DFT results

CuZnSe2 (P3m1) by DFT-r2SCAN -> energy above hull 50 meV/atom, cohesive energy 3.08 eV/atom, states at Fermi level 0.46 per eV per atom, unenhanced Sommerfeld coefficient 4.36 mJ/(mol K²), density 5.56 g/cm³
SrTi2Ir2 (I4/mmm) by DFT-r2SCAN -> energy above hull 39 meV/atom, cohesive energy 5.81 eV/atom, states at Fermi level 0.86 per eV per atom, unenhanced Sommerfeld coefficient 10.15 mJ/(mol K²), density 9.34 g/cm³, formation energy with spin-orbit coupling -0.727 eV/atom
BaZn2 (C2/c) by DFT-r2SCAN -> energy above hull 25 meV/atom, cohesive energy 1.86 eV/atom, states at Fermi level 0.54 per eV per atom, unenhanced Sommerfeld coefficient 3.81 mJ/(mol K²), density 5.76 g/cm³
Y6AgIn3 (P21/m) by DFT-r2SCAN -> energy above hull 85 meV/atom, cohesive energy 3.90 eV/atom, states at Fermi level 0.71 per eV per atom, unenhanced Sommerfeld coefficient 16.8 mJ/(mol K²), density 5.99 g/cm³
CaLaAl (R-3m) by DFT-r2SCAN -> energy above hull 56 meV/atom, cohesive energy 3.47 eV/atom, states at Fermi level 0.15 per eV per atom, unenhanced Sommerfeld coefficient 1.02 mJ/(mol K²), density 3.66 g/cm³
CoNi (C2) by DFT-r2SCAN -> energy above hull 34 meV/atom, cohesive energy 4.68 eV/atom, states at Fermi level 0.92 per eV per atom, unenhanced Sommerfeld coefficient 4.32 mJ/(mol K²), density 9.22 g/cm³
Y2ScMg (Cmmm) by DFT-r2SCAN -> energy above hull 84 meV/atom, cohesive energy 3.47 eV/atom, states at Fermi level 1.06 per eV per atom, unenhanced Sommerfeld coefficient 10.04 mJ/(mol K²), density 3.59 g/cm³
Ruddlesden-Popper Nd4Ni3O10 (P21/c) by r2SCAN+U -> energy above hull 3 meV/atom, states at Fermi level 0.12 per eV per atom, unenhanced Sommerfeld coefficient 4.8 mJ/(mol K²), density 7.48 g/cm³, net moment without 4f moments 4 μB per formula unit